{"formula": "Al2BC", "sg": "R-3m, #166", "xc": "r2SCAN", "unit cell volume (hexagonal axes, Z = 6) [Å³]": 263.0}
{"formula": "Ca2HfSnO6", "sg": "P4/mmm", "xc": "PBEsol", "unit cell volume [Å³]": 132.2, "number of formula units Z": 1}
{"formula": "RuInNaH6", "sg": "P312, #149", "xc": "r2SCAN", "unit cell volume (9 atoms) [Å³]": 100.7}
{"formula": "dhcp Cu", "xc": "PET-MAD-S 1.6 (machine-learned potential)", "unit cell volume [Å³]": 45.81, "number of atoms in the cell": 4, "volume per atom [Å³]": 11.45}
{"formula": "Zn4Te2SeS", "sg": "P-42m, #111", "xc": "PBEsol", "unit cell volume (8 atoms) [Å³]": 193.8}
{"formula": "CsCl-type RhBe", "xc": "PET-OMAD-S (machine-learned potential)", "unit cell volume [Å³]": 20.83, "number of atoms in the cell": 2}
{"formula": "Sr2TiSnO6", "sg": "Fm-3m", "xc": "PET-MAD-S 1.6 (machine-learned potential)", "unit cell volume (Z = 4) [Å³]": 506.9}
{"formula": "Ru2VTa3", "sg": "Cmmm, #65", "xc": "r2SCAN", "unit cell volume [Å³]": 373.4, "number of formula units Z": 4}
{"formula": "TiFe2O5", "sg": "Cmc21, #36", "xc": "r2SCAN+U", "unit cell volume (Z = 4) [Å³]": 366.1}
{"formula": "Re4W2Ta", "sg": "I4mm, #107", "xc": "PBEsol", "unit cell volume (14 atoms) [Å³]": 215.0}
{"formula": "Rb3GaF6", "sg": "P-1", "xc": "r2SCAN", "unit cell volume (Z = 1) [Å³]": 180.8}
{"formula": "MgZn7Se7Te", "sg": "P3m1, #156", "xc": "PET-OMAD-S (machine-learned potential)", "unit cell volume [Å³]": 376.4, "number of formula units Z": 1}
{"formula": "GaInB4As6", "sg": "Cm, #8", "xc": "HSE06", "unit cell volume (24 atoms) [Å³]": 404.8}
{"formula": "Cs3RbTe2O8", "sg": "P-3m1", "xc": "r2SCAN", "unit cell volume [Å³]": 324.5, "number of atoms in the cell": 14}
{"formula": "VWTi2C4", "sg": "C2/m", "xc": "PBEsol", "unit cell volume [Å³]": 154.7, "number of formula units Z": 2, "volume per atom [Å³]": 9.671}
{"formula": "BaSrPtO3", "sg": "C2/m", "xc": "MACE-MPA-0 (machine-learned potential)", "unit cell volume (Z = 4) [Å³]": 406.3, "volume per atom [Å³]": 16.93}
{"formula": "beta-PbF2", "xc": "PBE", "unit cell volume (12 atoms) [Å³]": 215.3}
{"formula": "Na4RbI5", "sg": "C2/m, #12", "xc": "r2SCAN+rVV10", "unit cell volume [Å³]": 716.0, "number of atoms in the cell": 20}
{"formula": "Zn4STe3", "sg": "P-43m, #215", "xc": "PBEsol+D3(BJ)", "unit cell volume [Å³]": 203.2, "number of formula units Z": 1, "volume per atom [Å³]": 25.40}
{"formula": "RuLa2Ca", "sg": "C2/m, #12", "xc": "r2SCAN", "unit cell volume [Å³]": 516.4, "number of formula units Z": 4, "volume per atom [Å³]": 32.28}
{"formula": "CO2", "sg": "Cc, #9", "xc": "MACE-MPA-0+D3(BJ) (machine-learned potential)", "unit cell volume [Å³]": 196.9, "number of formula units Z": 8}
{"formula": "PaAgTe3", "sg": "Cmcm, #63", "xc": "r2SCAN+rVV10", "unit cell volume [Å³]": 583.0, "number of formula units Z": 4}
{"formula": "Zn2PtHf", "sg": "F-43m, #216", "xc": "r2SCAN", "unit cell volume [Å³]": 253.9, "number of formula units Z": 4, "volume per atom [Å³]": 15.87}
{"formula": "In2GaAlN4", "sg": "Pm", "xc": "PET-OMAD-S+D3(BJ) (machine-learned potential)", "unit cell volume [Å³]": 102.4, "number of formula units Z": 1}
{"formula": "C8H8BrNSe2", "sg": "P21, #4", "xc": "r2SCAN+D3(BJ)", "unit cell volume (Z = 2) [Å³]": 508.4}
{"formula": "InCsCl2", "sg": "Cmcm, #63", "xc": "PET-OMat-S (machine-learned potential)", "unit cell volume [Å³]": 605.1, "number of formula units Z": 4, "volume per atom [Å³]": 37.82}
{"formula": "Al2MnSi", "sg": "P63/mmc, #194", "xc": "r2SCAN", "unit cell volume [Å³]": 109.2, "number of formula units Z": 2, "volume per atom [Å³]": 13.65}
{"formula": "Ga2Ni2Ge2O9", "sg": "P-3c1, #165", "xc": "r2SCAN+U", "unit cell volume [Å³]": 286.8, "number of atoms in the cell": 30, "volume per atom [Å³]": 9.560}
{"formula": "HgYO6I", "sg": "P312, #149", "xc": "r2SCAN+D3(BJ)", "unit cell volume [Å³]": 122.4, "number of atoms in the cell": 9}
{"formula": "MgLiKS2", "sg": "I-4m2, #119", "xc": "r2SCAN", "unit cell volume (Z = 2) [Å³]": 221.4, "volume per atom [Å³]": 22.14}
{"formula": "Ru3FeCe2", "sg": "R-3m, #166", "xc": "r2SCAN", "unit cell volume (hexagonal axes, Z = 3) [Å³]": 315.0, "volume per atom [Å³]": 17.50}
{"formula": "TiCrMgS4", "sg": "Imma, #74", "xc": "r2SCAN", "unit cell volume [Å³]": 544.9, "number of atoms in the cell": 28, "volume per atom [Å³]": 19.46}